DFT results

At the r2SCAN+rVV10 level, C₂H₄O₆P₂Sn₂ (space group No. 14) shows a ⟨V_Bader⟩(Sn) of 24.4 Å³, a ⟨V_Bader⟩(H) of 6.0 Å³, a ⟨V_Bader⟩(C) of 10.5 Å³, a ⟨V_Bader⟩(P) of 3.4 Å³ and a ⟨V_Bader⟩(O) of 15.7 Å³.